{"formula": "Cu2NiSiO4", "sg": "P2/m, no. 10", "case": "+1.6% axial strain in the [001] direction", "xc": "AM05+U", "magnetization M [μB/atom]": 0.25}
{"formula": "MnFe2Al3", "sg": "P4/mmm, no. 123", "xc": "WC", "magnetization M [μB/atom]": 0.54}
{"formula": "BaSrCuO3", "sg": "C2/m, no. 12", "xc": "r2SCAN+U", "magnetization M [μB/atom]": 0.00}
{"formula": "K2CuP", "sg": "Cmcm, no. 63", "xc": "optB86b-vdW", "magnetization M [μB/atom]": 0.00}